DFT results

We ran BEEF-vdW on La2AlPtGe2 in Pc, monoclinic and found that its unit-cell volume (Z = 2) is 285.9 Å³.
We ran DFT-r2SCAN on Rb3LiAg2Bi2 in Pm, monoclinic and found that its unit-cell volume is 292.2 Å³ and its number of formula units Z is 1.
We ran DFT-r2SCAN on Cs3RbPt2Cl12 in P-4m2, tetragonal and found that its unit-cell volume is 539.1 Å³ and its number of formula units Z is 1.
We ran DFT-r2SCAN on Sc2TiSi3 in Cmcm, orthorhombic and found that its unit-cell volume (24 atoms) is 406.1 Å³ and its volume per atom is 16.92 Å³.
We ran DFT-PBEsol on CaCr2PAs in I4mm, tetragonal and found that its unit-cell volume is 160.0 Å³ and its number of atoms in the cell is 10.
When Ta2ZrMoP4 in Pmm2, orthorhombic is calculated with DFT-PBEsol, the unit-cell volume is 125.9 Å³ and the number of atoms in the cell is 8.
When Ga2AlP3 in P3m1, trigonal is calculated with PET-OMAD-S (machine-learned potential), the unit-cell volume is 121.4 Å³ and the number of formula units Z is 1.
We ran MS2 on AlVRe2 in F-43m, cubic and found that its unit-cell volume is 224.4 Å³, its number of atoms in the cell is 16 and its volume per atom is 14.02 Å³.
When Li4CeO4 in Cmcm, orthorhombic is calculated with DFT-r2SCAN, the unit-cell volume is 385.2 Å³ and the number of atoms in the cell is 36.
We ran DFT (LDA) on Nb2Si3C5 in R3m, rhombohedral and found that its unit-cell volume (hexagonal axes, 30 atoms) is 348.6 Å³.
When ScGaAlN3 in I4mm, tetragonal is calculated with DFT-PBEsol, the unit-cell volume is 117.2 Å³ and the number of atoms in the cell is 12.
We ran r²SCAN+rVV10 on PdPtRh2Te4 in P-3m1, trigonal and found that its unit-cell volume (8 atoms) is 165.7 Å³ and its volume per atom is 20.71 Å³.